Compound  Space group  Functional  Result
Li2SrCd3  P6/mmm  r2SCAN  cell volume V 142.2 Å³; number of atoms in the cell 6; volume per atom 23.70 Å³
GaBP2  R3m  PBEsol+D3(BJ)  cell volume V (hexagonal axes, Z = 3) 186.4 Å³
ScAgCuAl  No. 216  PET-OMat-S (machine-learned potential)  cell volume V 264.0 Å³; number of formula units Z 4
Zn2ScPd2  C2/m  PET-MAD-S 1.6 (machine-learned potential)  cell volume V 158.3 Å³; number of formula units Z 2
RbGdF4  P4/mmm  r2SCAN  cell volume V (Z = 1) 100.5 Å³
CsPa(AsO4)2  No. 164  r2SCAN  cell volume V (Z = 1) 248.6 Å³
HgMg3SeTe3  P3m1  PBEsol  cell volume V 254.1 Å³; number of atoms in the cell 8
NbW  No. 65  PBEsol  cell volume V 66.10 Å³; number of atoms in the cell 4
CaBi2TiO6  No. 146  HSE06  cell volume V (hexagonal axes) 425.5 Å³; number of atoms in the cell 30
rock-salt GeC  -  r2SCAN+rVV10  cell volume V (Z = 4) 81.47 Å³; volume per atom 10.18 Å³
SrScZn2  No. 123  r2SCAN  cell volume V 92.20 Å³; number of atoms in the cell 4; volume per atom 23.05 Å³
Cd2SSe  No. 123  PET-OMAD-S (machine-learned potential)  cell volume V 84.33 Å³; number of formula units Z 1; volume per atom 21.08 Å³
LiBiMgMoO6  No. 62  r2SCAN  cell volume V (Z = 4) 557.6 Å³
Cs2HgSnSe4  P42/mcm  r2SCAN+rVV10  cell volume V 521.3 Å³; number of formula units Z 2
BaSr2CdTe4  No. 10  rMS-RPBEl  cell volume V 309.3 Å³; number of atoms in the cell 8
ZnCd2HgS4  P-42m  rev-vdW-DF2  cell volume V 196.2 Å³; number of formula units Z 1; volume per atom 24.53 Å³
Zr2Co3Al  No. 166  PBEsol  cell volume V (hexagonal axes, Z = 3) 250.5 Å³
C40 TaSi2  -  r2SCAN+D4  cell volume V 128.7 Å³; number of atoms in the cell 9; volume per atom 14.30 Å³
Sr2LaNbO6  No. 225  MACE-MPA-0+D3(BJ) (machine-learned potential)  cell volume V 641.9 Å³; number of atoms in the cell 40
fluorite-type SrCl2  -  PBE  cell volume V 348.5 Å³; number of formula units Z 4
CsGaF4  I-4m2  SevenNet-l3i5 (machine-learned potential)  cell volume V (Z = 2) 260.2 Å³
TaNbPt8  No. 83  MS0  cell volume V 151.1 Å³; number of formula units Z 1
NiIrSe6  No. 2  r2SCAN  cell volume V (8 atoms) 184.3 Å³
Na2Sn(C2O4)2  No. 15  r2SCAN  cell volume V 753.0 Å³; number of formula units Z 4
KGeI3  Pm-3m  PET-MAD-S 1.6 (machine-learned potential)  cell volume V 204.8 Å³; number of formula units Z 1
CsNaAc2O4  No. 160  r2SCAN  cell volume V (hexagonal axes) 507.1 Å³; number of formula units Z 3
Li5Cr2As4  No. 82  PBE  cell volume V (Z = 2) 420.0 Å³
InGaS2  No. 15  r2SCAN  cell volume V 397.7 Å³; number of atoms in the cell 16
Hf2ZrTiO8  No. 21  PET-OMat-S+D3(BJ) (machine-learned potential)  cell volume V (24 atoms) 323.0 Å³
Mg3Zn4Se7  R3m  PET-MAD-S 1.6 (machine-learned potential)  cell volume V (hexagonal axes, 42 atoms) 1017 Å³
TaMoCN  P-6m2  PBEsol  cell volume V 84.16 Å³; number of formula units Z 2; volume per atom 10.52 Å³
Ca3GeO5  No. 215  vdW-DF2  cell volume V (Z = 1) 137.7 Å³; volume per atom 15.30 Å³